DFT results

1. Fe₂VS₄ in Cm: r2SCAN mean spins with what they induce (V) 1.81 μB
2. SrIn₃Al in I4mm: r2SCAN mean interband ε2 from 800 to 2500 nm 24